Calculated properties

Calculations on Mn₄N₃ (space group P4/mmm) with DFT-r2SCAN yield a cell volume of 71.05 Å³ and a number of formula units Z of 1.